At the DFT (r2SCAN) level, the barium nickel germanide BaNi$_2$Ge (#166) shows an electrical resistivity of a square nanowire 8 nm wide at 300 K (r2SCAN) of 19.8 μΩ-cm.
At the DFT (r2SCAN) level, the lithium magnesium nickel boride LiMgNi$_2$B$_2$ (#180) (nonmagnetic calculation) shows an E$_f$ of -0.26 eV atom⁻¹.